First-principles data

NaHoTi2O6 (Pm) by r²SCAN => low-frequency dielectric constant 96.0
O12 S3 Y2 (C222) by r²SCAN => net magnetization 0.00 Bohr magnetons per atom
La-Zn-In compound LaZnIn (P6₃/mmc) by r²SCAN => ΔH_f -0.56 eV/atom
Ti2Ta2CuGe (F222) by r²SCAN => volume per atom 16.0 A^3/atom
Ni-Cu-In compound Ni₃CuIn₂ (P-6m2) by r²SCAN => volume per atom 15.6 A^3/atom
Hg1 I1 Li1 S1 (Pna2₁) by r²SCAN+rVV10 => volume per atom 27.9 A^3/atom
Li-Ga compound Li₃Ga₂ (R-3m), shear strain of +3.6% between the [0001] and [11-20] directions by RPBE+SOC => density of states within about 0.2 eV of the Fermi energy 0.181 states/eV per atom
sodium calcium scandium fluoride (NaCaScF₆) (P3) by HSE06 => theoretical direct band gap 8.87 eV, mass density 3.61 g/cm^3
β-BaZn₂As₂ by r²SCAN => ΔH_f -0.81 eV/atom
barium nitride (Ba₂N) (R-3m), ε_biax = -2.4% in the (0001) plane by GGA-PBE => density of states within about 0.2 eV of the Fermi energy 0.649 states/eV per atom, average Fermi velocity 2.785 10⁵ m/s
Ti-Ga compound Ti₂Ga (P6₃/mmc), ε_biax = -1.5% in the (0001) plane by GGA-PBEsol => a 4.408 Å, length of lattice vector c 5.433 Å, mass density 6.011 g/cm^3, average distance from each atom to its closest neighbor 2.602 Å, shortest Ti–neighbor distance in the first coordination shell 2.545 Å, longest center-to-vertex distance in the Ti coordination polyhedron 2.885 Å [measured: unstrained Ti2Ga (Ni2In type, P63/mmc): a = 4.51, c = 5.5 Å (approximate composition, X-ray diffraction)]
Tl2MnSnTe4 (I-42m) by r²SCAN+rVV10 => bulk modulus B 27 GPa